PBEsol+DMFT gives hexagonal Co₃Ir₃W₂ (P-6m2) a largest long-lived d-shell local moment in the paramagnetic state of 0.370 Bohr magnetons, a max. d-shell μ_inst of 1.513 Bohr magnetons and a quasiparticle mass enhancement of 1.499.

r2SCAN meta-GGA gives rhombohedral MgN₂Zr (R-3m) a hole effective mass in the ab plane of 1.1 mₑ and a c-axis hole mass mh,c of 0.74 mₑ.

HSE06 hybrid DFT predicts that a neutral Co interstitial in HfCoAl2 (P4/mmm) (32-atom cell) has a density of states within about 0.4 eV of the Fermi energy of 0.336 states/eV per atom, a spin polarisation near the Fermi level of -12.56 % and a maximum local spin moment of 1.543 Bohr magnetons.

r2SCAN meta-GGA predicts that monoclinic NiS₃SrTi (P2₁/m) has a convex hull distance ΔE_hull of 22 meV per atom, an atomisation energy per atom of 4.92 eV atom⁻¹ and a crystallographic density Dx of 4.25 g/cm³.

r²SCAN+rVV10 gives orthorhombic CoMn₃P₃ (Pnma) a crystallographic density Dx of 5.85 g/cm³, a decomposition energy ΔEd (compound minus competing phases) of 66 meV per atom, an atomisation energy per atom of 4.28 eV atom⁻¹ and a Fermi-level density of states of 0.39 per eV per atom.

r2SCAN meta-GGA gives orthorhombic GaNiV₄ (Cmmm) an elastic stiffness C11 of 277 GPa, an elastic stiffness C12 of 115 GPa, an elastic stiffness C13 of 176 GPa, an elastic stiffness C22 of 351 GPa, an elastic stiffness C23 of 126 GPa and an elastic stiffness C33 of 268 GPa.

r2SCAN meta-GGA gives PdPt2Cu2 (Cmmm) a magnitude of e²qQ/h at the Cu site of 7.91 MHz and a highest pure quadrupole resonance frequency of copper of 4.03 MHz.

HSE06 + SOC gives holes in SrYAuTe3 (P21/m) a thermopower at 900 K for a doping level of 1e+18 cm⁻³ of 435 uV/K, a thermopower at 900 K for a doping level of 1e+19 cm⁻³ of 363 uV/K, a thermopower at 900 K for a doping level of 1e+20 cm⁻³ of 182 uV/K and a thermopower at 900 K for a doping level of 1e+21 cm⁻³ of 58 uV/K.

r²SCAN+rVV10 shifted to the HSE06 gap gives tetragonal HgLiRbSe₂ (I-4m2) a computed onset energy in excess of the band gap Eg of 0.08 eV, a threshold energy for direct absorption of 10 per micrometer of 2.64 eV, an α at 589 nm (direct transitions only) of 5.5 per μm and a theoretical maximum power conversion efficiency of a 0.5 μm thick solar cell from direct absorption of 28.0 %.

r2SCAN meta-GGA predicts that CaMgSi (Pnma) has an avg. on-site spring constant k of Ca of 67 N/m, an avg. on-site spring constant k of Mg of 77 N/m and an avg. on-site spring constant k of Si of 90 N/m.

r²SCAN+U gives orthorhombic AmLaMn₂O₆ (Pmc2₁) a depth of the other spin channel's band edge below the valence band maximum of 0.01 eV and a width of the fully spin-polarized energy window above the CBM of 0.61 eV.

r²SCAN+rVV10 predicts that C5H9ClN6O2 (P21) has an EFG tensor eigenvalue Vzz for Cl of 1.58 ×10²¹ V/m², a quadrupole asymmetry parameter for chlorine of 0.89, a magnitude of e²qQ/h at the Cl site of 3.13 MHz and a highest pure quadrupole resonance frequency of chlorine of 1.76 MHz.